Computed values

Formula & Symmetry & Functional & Result \\
\hline
tetragonal Cu$_2$S & - & B3LYP & unit cell volume (12 atoms) 192.5 Å³; volume per atom 16.04 Å³ \\
Hf$_2$SnSiO$_8$ & P2/m, #10 & MACE-MPA-0 (machine-learned potential) & unit cell volume 137.3 Å³; number of atoms in the cell 12 \\